Computed values

compound & symmetry & method & result \\
\hline
Sc2Zr5O13 & R3, No. 146 & DFT-r2SCAN & volume of the conventional unit cell (hexagonal axes, 120 atoms) 1372 Å³ \\
CaZn2O3 & Immm, No. 71 & DFT-r2SCAN & volume of the conventional unit cell (12 atoms) 137.7 Å³ \\
CdZn2Sn & F-43m & PET-OMat-S (machine-learned potential) & volume of the conventional unit cell 342.5 Å³; number of atoms in the cell 16; volume per atom 21.41 Å³ \\
B2 TiCo & - & MACE-MPA-0 (machine-learned potential) & volume of the conventional unit cell (2 atoms) 26.54 Å³ \\
Zn3MoO6 & R3, No. 146 & DFT-PBEsol & volume of the conventional unit cell (hexagonal axes) 321.0 Å³; number of atoms in the cell 30; volume per atom 10.70 Å³ \\
La3CuO6 & P2/m, No. 10 & DFT-r2SCAN & volume of the conventional unit cell (10 atoms) 148.6 Å³ \\
Rb2AcYTeS3 & Pm, No. 6 & PET-MAD-S 1.6 (machine-learned potential) & volume of the conventional unit cell (Z = 1) 259.8 Å³ \\
KAuS & Cmcm, No. 63 & DFT (LDA) & volume of the conventional unit cell 296.6 Å³; number of formula units Z 4; volume per atom 24.72 Å³ \\
CoAsS & Pmn21 & PET-OMat-S (machine-learned potential) & volume of the conventional unit cell 89.74 Å³; number of atoms in the cell 6 \\
BiGaZrO5 & P21/c & r2SCAN+rVV10 & volume of the conventional unit cell 405.8 Å³; number of atoms in the cell 32 \\
MgHgZn2O4 & P3m1, No. 156 & DFT (LDA) & volume of the conventional unit cell 99.55 Å³; number of formula units Z 1 \\
FeNi3 & P63/mmc, No. 194 & DFT-PBE & volume of the conventional unit cell 89.04 Å³; number of atoms in the cell 8 \\
Ir2Rh3Pt2 & P-1 & DFT-PBEsol & volume of the conventional unit cell 98.53 Å³; number of atoms in the cell 7 \\
CaO & - & MS0 & volume of the conventional unit cell 112.6 Å³; number of formula units Z 4 \\
LuNi2B2C & I4/mmm, No. 139 & DFT-HSE06 & volume of the conventional unit cell (12 atoms) 124.8 Å³; volume per atom 10.40 Å³ \\
RbLi2YCl6 & R-3, No. 148 & MACE-MPA-0 (machine-learned potential) & volume of the conventional unit cell (hexagonal axes) 905.2 Å³; number of formula units Z 3 \\
SnGe2Si5 & I-42m & DFT-HSE06 & volume of the conventional unit cell 356.1 Å³; number of formula units Z 2 \\
Zr3InC2 MAX phase & - & DFT-r2SCAN & volume of the conventional unit cell (12 atoms) 199.7 Å³ \\
Ti2VTa2C5 & Cm, No. 8 & DFT-HSE06 & volume of the conventional unit cell 203.1 Å³; number of atoms in the cell 20 \\
RbCaAs & P4/nmm, No. 129 & DFT-r2SCAN & volume of the conventional unit cell (6 atoms) 210.9 Å³ \\
In2NAs & P-4m2, No. 115 & DFT-PBEsol & volume of the conventional unit cell (Z = 2) 167.7 Å³ \\
Ni3Pb & Pm-3m, No. 221 & DFT-r2SCAN & volume of the conventional unit cell 53.52 Å³; number of formula units Z 1; volume per atom 13.38 Å³ \\
Cd2BeSeTe2 & I-4m2 & DFT-r2SCAN & volume of the conventional unit cell 344.9 Å³; number of atoms in the cell 12; volume per atom 28.74 Å³ \\
Sc3MgIr2 & P-3m1, No. 164 & DFT-r2SCAN & volume of the conventional unit cell (Z = 1) 106.6 Å³; volume per atom 17.76 Å³ \\
TiGeSi & F222, No. 22 & SevenNet-l3i5 (machine-learned potential) & volume of the conventional unit cell 360.9 Å³; number of atoms in the cell 24; volume per atom 15.04 Å³ \\
Na2LiAlH6 & Fm-3m, No. 225 & DFT-r2SCAN & volume of the conventional unit cell (40 atoms) 387.6 Å³ \\
KBa3Sb2BO3 & P-6m2, No. 187 & DFT-HSE06 & volume of the conventional unit cell (10 atoms) 271.1 Å³ \\
Ni2Mn3V3O12 & R3, No. 146 & r2SCAN+rVV10 & volume of the conventional unit cell (hexagonal axes) 583.2 Å³; number of atoms in the cell 60 \\
WAsO4 & P3, No. 143 & r2SCAN+rVV10 & volume of the conventional unit cell (72 atoms) 1075 Å³ \\
Cs2CAs2 & C2/m & DFT-r2SCAN & volume of the conventional unit cell 405.9 Å³; number of atoms in the cell 10; volume per atom 40.59 Å³ \\
TaMoAu & Cmmm, No. 65 & DFT-PBEsol & volume of the conventional unit cell 197.2 Å³; number of atoms in the cell 12 \\
Al3GaO6 & Cm & DFT-PBEsol & volume of the conventional unit cell 195.3 Å³; number of formula units Z 2; volume per atom 9.764 Å³ \\